Simulation summary

We ran DFT-HSE06 on HfSiC₂ (space group Pmc2₁) and found that its unit cell volume is 100.6 Å³, its number of formula units Z is 2 and its volume per atom is 12.58 Å³. When Bi₂CaSr₃O₉ (space group P1̄) is calculated with DFT-r2SCAN, the unit cell volume (Z = 2) is 446.1 Å³. We ran r2SCAN+D3(BJ) on HgGa2Se4 (space group P-42m) and found that its unit cell volume (7 atoms) is 179.6 Å³ and its volume per atom is 25.66 Å³. When antiperovskite La3InO (space group Pm-3m) is calculated with DFT-PBE, the unit cell volume (5 atoms) is 132.2 Å³. When Pd₁₂Th₃Dy (space group P3̄m1) is calculated with DFT-r2SCAN, the cell volume (Z = 1) is 289.1 Å³ and the volume per atom is 18.07 Å³. We ran DFT-r2SCAN on FeW₂B₂ (space group Immm) and found that its cell volume V is 103.4 Å³ and its number of atoms in the cell is 10. When Ni (space group Fm-3m) is calculated with DFT (LDA), the unit-cell volume is 40.18 Å³ and the number of atoms in the cell is 4. When L12 Al₃Sc (space group Pm3̄m) is calculated with DFT-PBEsol, the volume of the conventional unit cell is 67.66 Å³, the number of formula units Z is 1 and the volume per atom is 16.92 Å³. When Ni2Cd3Ge (space group Fd-3m) is calculated with DFT-r2SCAN, the conventional cell volume (96 atoms) is 1506 Å³. We ran r2SCAN+rVV10 on LiOH·2H₂O (space group Fdd2) and found that its unit cell volume is 535.7 Å³ and its number of formula units Z is 8. When NaAlGe (space group P4/nmm) is calculated with MS2, the unit-cell volume is 125.8 Å³ and the number of atoms in the cell is 6. When MoTa (space group Cmmm) is calculated with PET-OMat-S (machine-learned potential), the cell volume (4 atoms) is 67.65 Å³. When ThSi2 (space group P6/mmm) is calculated with DFT-r2SCAN, the cell volume (Z = 1) is 61.26 Å³. We ran r2SCAN+SOC on Ti₃C₂N (space group P3̄m1) and found that its conventional cell volume (Z = 1) is 59.47 Å³ and its volume per atom is 9.912 Å³. When Zn₂MgS₂Se (space group P3m1) is calculated with LAK, the unit-cell volume is 133.4 Å³, the number of atoms in the cell is 6 and the volume per atom is 22.23 Å³. When Ag3BiSe4 (space group Fmm2) is calculated with SevenNet-0 (machine-learned potential), the cell volume (32 atoms) is 939.7 Å³.